- Hf2CuGa3 (space group Cm): r²SCAN principal EFG component Vzz at the Cu site 1.98 ×10²¹ V/m², EFG asymmetry parameter η at the Cu site 0.44, Cu quadrupolar coupling constant CQ (absolute value) 10.5 MHz, highest NQR transition frequency for Cu 5.42 MHz
- TlCaLaCl6 (space group P-31c, trigonal): r2SCAN+rVV10 principal EFG component Vzz at the Tl site 2.19 ×10²¹ V/m², EFG asymmetry parameter η at the Tl site 0.00, principal EFG component Vzz at the Ca site 0.26 ×10²¹ V/m², EFG asymmetry parameter η at the Ca site 0.00, Ca quadrupolar coupling constant CQ (absolute value) 0.258 MHz, highest NQR transition frequency for Ca 0.055 MHz
- hexagonal lanthanum bromide: r2SCAN+rVV10 principal EFG component Vzz at the La site -3.27 ×10²¹ V/m², EFG asymmetry parameter η at the La site 0.00, La quadrupolar coupling constant CQ (absolute value) 16.3 MHz, highest NQR transition frequency for La 3.49 MHz, principal EFG component Vzz at the Br site -8.53 ×10²¹ V/m², EFG asymmetry parameter η at the Br site 0.55
- Rb2HgNiF6 (space group Fm-3m, cubic): r2SCAN+U principal EFG component Vzz at the Rb site -0.007 ×10²¹ V/m², EFG asymmetry parameter η at the Rb site 0.00, Rb quadrupolar coupling constant CQ (absolute value) 0.024 MHz, highest NQR transition frequency for Rb 0.012 MHz, principal EFG component Vzz at the Ni site 0.024 ×10²¹ V/m², EFG asymmetry parameter η at the Ni site 0.00
- Sr2Ni3AgSb4 (space group P-4m2, tetragonal): r²SCAN principal EFG component Vzz at the Sr site 1.44 ×10²¹ V/m², EFG asymmetry parameter η at the Sr site 0.50, Sr quadrupolar coupling constant CQ (absolute value) 10.7 MHz, highest NQR transition frequency for Sr 1.74 MHz, principal EFG component Vzz at the Ag site -0.60 ×10²¹ V/m², EFG asymmetry parameter η at the Ag site 0.00
- Na2CeSc2Se6 (space group C2/m): r2SCAN+rVV10 principal EFG component Vzz at the Sc site 0.23 ×10²¹ V/m², EFG asymmetry parameter η at the Sc site 0.42, Sc quadrupolar coupling constant CQ (absolute value) 1.20 MHz, highest NQR transition frequency for Sc 0.253 MHz
- LaNi2In (space group Pmma, orthorhombic): r²SCAN principal EFG component Vzz at the La site -3.45 ×10²¹ V/m², EFG asymmetry parameter η at the La site 0.16, La quadrupolar coupling constant CQ (absolute value) 17.2 MHz, highest NQR transition frequency for La 3.67 MHz, principal EFG component Vzz at the In site 6.23 ×10²¹ V/m², EFG asymmetry parameter η at the In site 0.04
- BaCaAsF (space group P4/nmm): r2SCAN+rVV10 principal EFG component Vzz at the Ba site 10.4 ×10²¹ V/m², EFG asymmetry parameter η at the Ba site 0.00, Ba quadrupolar coupling constant CQ (absolute value) 59.6 MHz, highest NQR transition frequency for Ba 29.8 MHz, principal EFG component Vzz at the Ca site -0.014 ×10²¹ V/m², EFG asymmetry parameter η at the Ca site 0.00
- BaAg2P2 (space group I4/mmm, tetragonal): r²SCAN principal EFG component Vzz at the Ba site 1.25 ×10²¹ V/m², EFG asymmetry parameter η at the Ba site 0.00, Ba quadrupolar coupling constant CQ (absolute value) 7.12 MHz, highest NQR transition frequency for Ba 3.56 MHz, principal EFG component Vzz at the Ag site -0.42 ×10²¹ V/m², EFG asymmetry parameter η at the Ag site 0.00
- C12H8CoN4 (space group C2/c, monoclinic): r2SCAN+rVV10 principal EFG component Vzz at the Co site 3.92 ×10²¹ V/m², EFG asymmetry parameter η at the Co site 0.17, Co quadrupolar coupling constant CQ (absolute value) 39.8 MHz, highest NQR transition frequency for Co 8.51 MHz
- ZnGa2Se2S2 (space group C2, monoclinic): r²SCAN principal EFG component Vzz at the S site -10.4 ×10²¹ V/m², EFG asymmetry parameter η at the S site 0.46, S quadrupolar coupling constant CQ (absolute value) 17.4 MHz, highest NQR transition frequency for S 9.01 MHz
- Ag2AsSe2S (space group Cmc21, orthorhombic): r2SCAN+rVV10 principal EFG component Vzz at the Se site 35.4 ×10²¹ V/m², EFG asymmetry parameter η at the Se site 0.20, principal EFG component Vzz at the S site -14.6 ×10²¹ V/m², EFG asymmetry parameter η at the S site 0.89, S quadrupolar coupling constant CQ (absolute value) 24.5 MHz, highest NQR transition frequency for S 13.8 MHz